{"compound": "RbMnF3(100) [Pm-3m]/Te(10-10) [P3_121]", "method": "r²SCAN+rVV10 with HSE06 band edges", "ΔEv (RbMnF3 relative to Te) [eV]": -1.39, "ΔEc (RbMnF3 relative to Te) [eV]": 3.68}
{"compound": "HfO2(100) [Pca2_1]/ScAlN2(010) [Pmc2_1] [wurtzite (10-10)]", "method": "r²SCAN+rVV10 with HSE06 band edges", "ΔEv (HfO2 relative to ScAlN2) [eV]": -2.39, "ΔEc (HfO2 relative to ScAlN2) [eV]": -0.56}
{"compound": "CuGaTe2(110) [I-42d]/InAs(110) [F-43m]", "method": "r²SCAN+rVV10 with HSE06 band edges", "ΔEv (CuGaTe2 relative to InAs) [eV]": 0.22}
{"compound": "ZnS(110) [F-43m]/Si2N2O(110) [Cmc2_1]", "method": "r²SCAN+rVV10 with HSE06 band edges", "ΔEv (ZnS relative to Si2N2O) [eV]": 0.26, "ΔEc (ZnS relative to Si2N2O) [eV]": -2.98}